Calculated properties

rhombohedral CaZnAsH (No. 166) was studied in GGA-PBEsol, where its cell volume V (hexagonal axes) equals 415.1 Å³, its number of formula units Z equals 6 and its volume per atom equals 17.29 Å³.